DFT results

According to DFT-PBEsol, TiZrIn [P6₃/mmc] has an atomic volume of 19.7 Å3/atom. At the DFT-r2SCAN level, HfZr₂Ge₂ [P4/mbm] shows a volume-normalized absorption cross section of a small nanosphere in water (400–700 nm) of 13 μm²/μm³ and a volume-normalized absorption cross section of a small nanosphere in water (700–1350 nm) of 6.1 μm²/μm³. According to r2SCAN+rVV10, Ga₂GeTe [I4̄2d] has a r2SCAN-BTE κ_l ∥ a at 300 K of 11.05 W/m-K, a phonon thermal conductivity along b at 300 K from r²SCAN Boltzmann transport calculations of 11.05 W/m-K, a c-axis lattice thermal conductivity at 300 K from the Boltzmann transport equation with r2SCAN of 9.56 W/m-K, a κ-weighted median phonon MFP (r2SCAN, BTE, 300 K) of 90.9 nm, a Tr(κ_L)/3 of the isotopically pure material at 300 K (BTE, r2SCAN functional) of 10.88 W/m-K and a relative weight of four-phonon processes in the scattering of heat-conducting phonons at 300 K (r2SCAN Boltzmann transport) of 10.9 %. According to HSE06 + SOC, free carriers (electrons) in D024 HfPt₃ has a Seebeck coefficient S at T = 600 K and doping concentration 1e+18 cm⁻³ of -2 uV/K, a Seebeck coefficient S at T = 600 K and doping concentration 1e+19 cm⁻³ of -2 uV/K, a Seebeck coefficient S at T = 600 K and doping concentration 1e+20 cm⁻³ of -4 uV/K and a Seebeck coefficient S at T = 600 K and doping concentration 1e+21 cm⁻³ of -14 uV/K.